Calculated properties

When vanadium nickel silicide (V2NiSi2) [C2/m, No. 12] is calculated with optB86b-vdW, the electronic DOS in a window of about ±0.4 eV centered on the Fermi energy is 0.666 states/eV per atom.

When a neutral In-on-Cu antisite defect (InCu) in MgTiCu4In2 intermetallic [P4/mmm, No. 123] (periodic cell with 32 atoms) is calculated with HSE, the electronic DOS in a window of about ±0.4 eV centered on the Fermi energy is 0.262 states/eV per atom.

We ran GGA-PBEsol on TiRh4ZnCdAl [P4mm, No. 99] (+3% uniaxial deformation along [001]) and found that its electronic DOS in a window of about ±0.4 eV centered on the Fermi energy is 0.315 states/eV per atom, its strain energy is 5.474 meV per atom and its uniaxial stress (+ tensile, − compressive) is 3.920 GPa.

We ran HSEsol on Y substituting for Pt (YPt) in Ti3Pt intermetallic [Pm-3n, No. 223] (25% Y-doped) (remark: doubtful: the average over energy may be far from the value at the Fermi level itself, and can even change the other way) and found that its electronic DOS in a window of about ±0.4 eV centered on the Fermi energy is 0.723 states/eV per atom.

We ran GGA-PBEsol on Zr10PdPt [C2/m] and found that its electronic DOS in a window of about ±0.4 eV centered on the Fermi energy is 1.177 states/eV per atom.

We ran r²SCAN-L on Sn substituting for Al (SnAl) in gallium aluminum carbide (GaAl2C) [P6_3/mmc, No. 194] (1 out of 36) and found that its electronic DOS in a window of about ±0.4 eV centered on the Fermi energy is 0.200 states/eV per atom.

When a neutral Ni-on-Ti antisite defect (NiTi) in HfTiMoNi intermetallic [F-43m, No. 216] (periodic cell with 32 atoms) is calculated with GGA-PBEsol, the electronic DOS in a window of about ±0.4 eV centered on the Fermi energy is 0.758 states/eV per atom.

When Ce substituting for Mo (CeMo) in A15 Mo3Ir (1 out of 24) is calculated with mBEEF, the electronic DOS in a window of about ±0.4 eV centered on the Fermi energy is 1.038 states/eV per atom.

When cobalt palladium oxide (CoPdO3) [R-3, No. 148] is calculated with r²SCAN, the electronic DOS in a window of about ±0.4 eV centered on the Fermi energy is 0.666 states/eV per atom.

We ran optB88-vdW on Ru3Zn2Ge [P2/m] and found that its electronic DOS in a window of about ±0.4 eV centered on the Fermi energy is 1.025 states/eV per atom.

We ran r²SCAN on vanadium cobalt germanide (VCoGe) [Pnma, No. 62] ((001) plane strained biaxially by -2.4%, remaining dimensions unchanged) (remark: doubtful: the average over energy may be far from the value at the Fermi level itself, and can even change the other way) and found that its electronic DOS in a window of about ±0.4 eV centered on the Fermi energy is 0.721 states/eV per atom.

When C substituting for N (CN) (site 3 of 3) in hafnium zirconium nitride (Hf3ZrN3) [R3m, No. 160] (1 out of 12) is calculated with GGA-PBEsol, the electronic DOS in a window of about ±0.4 eV centered on the Fermi energy is 0.438 states/eV per atom.

When a neutral Zn vacancy (site 3 of 3) in ScZr4Zn5 [P4/mmm] (40-atom cell) is calculated with r²SCAN+SOC, the electronic DOS in a window of about ±0.4 eV centered on the Fermi energy is 0.677 states/eV per atom.

When Pd3Au2Al intermetallic [Cmmm, No. 65] is calculated with r²SCAN, the electronic DOS in a window of about ±0.4 eV centered on the Fermi energy is 0.277 states/eV per atom.

We ran GGA-PBEsol on a neutral C vacancy (site 3 of 8) in TaSiC2 [R3m] (48-atom cell) and found that its electronic DOS in a window of about ±0.4 eV centered on the Fermi energy is 0.319 states/eV per atom.

When La6SbAs3Se2 [C2] (on the lattice of Y6SbAs3Se2) is calculated with r²SCAN+SOC, the electronic DOS in a window of about ±0.4 eV centered on the Fermi energy is 0.293 states/eV per atom.

We ran r²SCAN+rVV10 on IrGa4Al intermetallic [I4/mcm, No. 140] (biaxially strained by -2.4% in the (001) plane) (remark: doubtful: the average over energy may be far from the value at the Fermi level itself, and can even change the other way) and found that its electronic DOS in a window of about ±0.4 eV centered on the Fermi energy is 0.358 states/eV per atom.

We ran r²SCAN on ZrNbW intermetallic [Imma, No. 74] and found that its electronic DOS in a window of about ±0.4 eV centered on the Fermi energy is 1.075 states/eV per atom.

When PtPd2Cd [Cmmm] is calculated with r²SCAN+rVV10+SOC, the electronic DOS in a window of about ±0.4 eV centered on the Fermi energy is 0.779 states/eV per atom.

When a neutral C vacancy (VC) (site 1 of 3) in ordered Ta0.6Nb0.4C [Immm, No. 71] (periodic cell with 50 atoms) is calculated with GGA-PBEsol, the electronic DOS in a window of about ±0.4 eV centered on the Fermi energy is 0.346 states/eV per atom.

We ran BEEF-vdW on W2Au10Zn3Pd intermetallic [Amm2, No. 38] (biaxially strained by -1% in the (001) plane) and found that its electronic DOS in a window of about ±0.4 eV centered on the Fermi energy is 0.498 states/eV per atom.

When bilayer nickelate La326 (P = 2 GPa) is calculated with GGA-PBEsol, the electronic DOS in a window of about ±0.4 eV centered on the Fermi energy is 0.485 states/eV per atom.

We ran LDA on Ca4Cd4SiGe3 [I4mm, No. 107] (remark: doubtful) and found that its electronic DOS in a window of about ±0.4 eV centered on the Fermi energy is 0.265 states/eV per atom.

When La2Sc intermetallic [Immm, No. 71] is calculated with MS0, the electronic DOS in a window of about ±0.4 eV centered on the Fermi energy is 1.451 states/eV per atom.